When Al2B3N4As in Imm2 is calculated with PET-OMAD-S (machine-learned potential), the formation energy is -0.72 eV/atom.
We ran r2SCAN on Sc3Hf2Zr in P21/m and found that its imaginary part of the dielectric constant due to interband transitions at 0.5 eV is 40, its imaginary part of the dielectric constant due to interband transitions at 0.75 eV is 36, its imaginary part of the dielectric constant due to interband transitions at 1 eV is 30, its imaginary part of the dielectric constant due to interband transitions at 1.25 eV is 27, its imaginary part of the dielectric constant due to interband transitions at 1.5 eV is 21 and its imaginary part of the dielectric constant due to interband transitions at 2 eV is 22.
When BaSrAs6 in Cm is calculated with HSE06 + spin-orbit coupling, the undoped electrical conductivity over relaxation time at 300 K is 0.91 ×10¹⁸ per Ω m s, the undoped electrical conductivity over relaxation time at 600 K is 4.0 ×10¹⁸ per Ω m s and the undoped electrical conductivity over relaxation time at 900 K is 8.2 ×10¹⁸ per Ω m s.
We ran r2SCAN+U on KMn(CO3)F in P-6c2 and found that its energy separation to the next valence band of the same spin is 0.00 eV.
When SrSnSi3O9 in P-6c2 is calculated with r2SCAN, the average Bader volume of Sr is 19.2 Å³, the average Bader volume of Sn is 9.6 Å³, the average Bader volume of Si is 2.8 Å³ and the average Bader volume of O is 16.4 Å³.
When MnUSe3 in Cmcm is calculated with r2SCAN, the max. atomic-sphere spin moment m_s is 4.29 μB, the mean spin-splitting energy over the uppermost 1 eV of the occupied bands is 0.021 eV, the mean spin splitting ⟨ΔE_s⟩ of the empty bands (lowest 1 eV) is 0.007 eV and the energy of the lowest competing magnetic order relative to the lowest altermagnetic order is 0.6 meV per magnetic atom.
We ran r2SCAN on NbFeCoZn in F-43m and found that its bulk modulus K is 157 GPa.
We ran r2SCAN+rVV10 on KTlIn2I4 in P2/m and found that its formation energy relative to the convex hull is 43 meV per atom, its crystal binding energy relative to isolated atoms is 2.62 eV/atom, its density is 4.86 g/cm3 and its ΔE_f with SOC is -0.789 eV/atom.
When C14H14MnN10 in P21/c is calculated with r2SCAN+rVV10, the single-crystal elastic constant C44 is 15.7 GPa, the single-crystal elastic constant C55 is 16.9 GPa, the single-crystal elastic constant C66 is 10.7 GPa, the single-crystal elastic constant C15 is 13.4 GPa, the single-crystal elastic constant C25 is 11.4 GPa and the single-crystal elastic constant C35 is 11.1 GPa.
When CaMg3O4 in Cmmm (at 300 K) is calculated with r2SCAN, the lattice contribution to the thermal conductivity parallel to a is 14 W m-1 K-1, the b-direction phonon thermal conductivity k_ph is 13 W m-1 K-1 and the κ_ph ∥ c is 15 W m-1 K-1.
When holes in K2PdBr4 (potassium tetrabromopalladate(II)) in P4/mmm is calculated with r2SCAN + spin-orbit coupling (remark: The undoped crystal's own electrons and holes change the coefficient by 10 μV/K or more up to 10¹⁸ per cm³ at 900 K, and the second set's often at heavier doping and lower temperature too. Those values hang on the gap, and on giving electrons and holes the same relaxation time. r2SCAN usually makes a gap too narrow. HSE06 gives these bands a gap of 2.42 eV), the Seebeck coefficient (1e+18 cm⁻³ doping, 900 K) is 513 μV/K, the Seebeck coefficient (1e+19 cm⁻³ doping, 900 K) is 608 μV/K, the Seebeck coefficient (1e+20 cm⁻³ doping, 900 K) is 414 μV/K and the Seebeck coefficient (1e+21 cm⁻³ doping, 900 K) is 215 μV/K.
We ran r2SCAN on Ti6PdAl in C2/m and found that its logarithmic derivative of the magnetic moment with respect to volume is 2.45 and its K is 114 GPa.
When U6ON5 in C2/m is calculated with r2SCAN, the volume is 14.7 Å^3/atom.
We ran r2SCAN+rVV10 on HgCd2Se2S in Cmc21 and found that its max. phonon frequency is 290 cm^-1, its frequency of the highest longitudinal optical (LO) mode at the Γ point is 290 cm^-1, its average phonon wavenumber is 132 cm^-1, its Debye temp. (from avg. phonon frequency) is 254 K, its maximum phonon gap is 42 cm^-1 and its zero-point vibrational energy is 24.6 meV per atom.
When AgCu2MnSe4 in I-42m is calculated with r2SCAN, the bulk modulus K is 61 GPa.
We ran r2SCAN+rVV10 with HSE06 band edges on Fd-3m Si (100) grown on P4/nmm LaCuOS (102) and found that its VBM of the film relative to the substrate is 1.05 eV and its CBM of the film relative to the substrate is -0.69 eV.